{"compound": "NbRu2In", "space_group": "I4/mmm", "method": "PET-OMAD-S (machine-learned potential)", "highest zone-centre vibration of the computed cell [cm⁻¹]": 238.8}
{"compound": "rhombohedral CaO6Sc2Ti", "space_group": "R3", "method": "r²SCAN", "largest Pockels coefficient [pm/V]": 5.13, "largest n3r [pm/V]": 49.4, "largest n3r over the permittivity along the field [pm/V]": 2.38}